Computed values

| formula | symmetry | theory | remark | result |
|---|---|---|---|---|
| orthorhombic LaIr2B2 | Fddd | r2SCAN | - | cell volume (Z = 8) 613.2 Å³; volume per atom 15.33 Å³ |
| hexagonal KLiS | P-6m2 | PBEsol | - | cell volume (Z = 1) 66.88 Å³ |
| rhombohedral TaNi | R-3m | r2SCAN | - | cell volume (hexagonal axes) 1088 Å³; number of atoms in the cell 78 |
| rhombohedral Au3NbSeTe3 | R3m | PBEsol | - | cell volume (hexagonal axes) 694.4 Å³; number of atoms in the cell 24 |
| B2 ZrCo | Pm-3m | HSE06+D3 | - | cell volume 32.38 Å³; number of atoms in the cell 2; volume per atom 16.19 Å³ |
| orthorhombic In7GaP2As6 | Pmm2 | PBEsol | - | cell volume 428.8 Å³; number of formula units Z 1 |
| TaHfMo2P4 | Pmm2 | HSE06 | - | cell volume (8 atoms) 122.8 Å³ |
| trigonal ordered Ge0.875Si0.125 | P3m1 | GFN1-xTB (tight binding) | - | cell volume (8 atoms) 192.2 Å³; volume per atom 24.02 Å³ |
| rhombohedral Sc4C2SBr | R-3m | r2SCAN | - | cell volume (hexagonal axes) 387.8 Å³; number of atoms in the cell 24 |
| tetragonal InGaS2 | I4/mcm | PET-OMat-S (machine-learned potential) | - | cell volume 385.3 Å³; number of formula units Z 4 |
| rhombohedral PbSc2B2O7 | R32 | LDA | - | cell volume (hexagonal axes) 582.1 Å³; number of atoms in the cell 36; volume per atom 16.17 Å³ |
| monoclinic CaZn2GaAl | C2 | r2SCAN | - | cell volume 188.7 Å³; number of atoms in the cell 10 |
| rhombohedral Ti5C3As2 | R-3m | r2SCAN | - | cell volume (hexagonal axes) 378.0 Å³; number of formula units Z 3; volume per atom 12.60 Å³ |
| CrAl | Pm-3m | HSEsol | not the ground state | cell volume 27.43 Å³; number of formula units Z 1 |
| hexagonal Hf3CN2 | P6_322 | PET-OMAD-S (machine-learned potential) | - | cell volume 140.2 Å³; number of formula units Z 2 |
| TaNbCN | R3m | PET-MAD-S 1.6 (machine-learned potential) | - | cell volume (hexagonal axes) 133.5 Å³; number of formula units Z 3; volume per atom 11.13 Å³ |
| orthorhombic NbPtCu2Ni2 | Imm2 | r2SCAN | - | cell volume 149.9 Å³; number of atoms in the cell 12 |
| trigonal ordered In0.5Al0.5Hf0.5Zr1.5N | P3m1 | PBEsol | - | cell volume 131.1 Å³; number of atoms in the cell 8; volume per atom 16.39 Å³ |
| zb-CrAs | - | r2SCAN | - | cell volume 179.6 Å³; number of formula units Z 4; volume per atom 22.45 Å³ |
| Al4PAs3 | Pmm2 | PBEsol | - | cell volume 178.2 Å³; number of atoms in the cell 8 |
| tetragonal ordered Rb0.5Na0.5ZnAs | P4mm | vdW-DF2 | - | cell volume 164.1 Å³; number of atoms in the cell 6 |
| orthorhombic WTiSi4 | Cmme | PBE | - | cell volume (Z = 4) 336.3 Å³; volume per atom 14.01 Å³ |
| Pt7Si4 | P-43m | r2SCAN | - | cell volume 179.1 Å³; number of formula units Z 1 |
| In3GaN4 | P63mc | GFN1-xTB (tight binding) | - | cell volume 257.2 Å³; number of formula units Z 2; volume per atom 16.07 Å³ |